Calculated properties

orthorhombic Sc₅Al (Cmmm) by r2SCAN → resistivity times mean free path along worst axis 56.7 ×10⁻¹⁶ Ω m²
(112̄0) rhombohedral Co₂AgAl₄ surface (R3m), film thickness 4.2 Å by WC (remark: doubtful: it includes the strain energy of another functional's geometry) → surface energy 1.65 J/m²